Crystal, Symmetry, Case, Functional, "κ_L along c at 300 K (HSE06, phonon BTE) [W/(m K)]"
CsAcNb₂O₇, P4/mmm, temperature: 300, HSE06 hybrid DFT, 0.83
AgIn2SbTe2, I-4m2, temperature: 300, HSE06 hybrid DFT, 2.16